Simulation summary

We ran r2SCAN+U on the (10-4) surface plane of monoclinic Mn₃(AsO₄)₂ (P2₁/c, monoclinic) (a half-occupied layer of O termination above a half-occupied layer of O and O) and found that its sphere-integrated magnetic moment of the topmost manganese atoms is 4.13 μB.

When the (011) surface plane of orthorhombic BaSr₂FeO₅ (Immm, orthorhombic) (a half-occupied layer of Ba termination above O) is calculated with DFT-r2SCAN, the sphere-integrated magnetic moment of the topmost iron atoms is 3.07 μB.

When the (100) surface plane of C15 NpOs₂ (a half-occupied layer of Np termination above 2 Os) is calculated with DFT-r2SCAN, the sphere-integrated magnetic moment of the topmost neptunium atoms is 3.74 μB and the sphere-integrated magnetic moment of the topmost osmium atoms is 0.42 μB.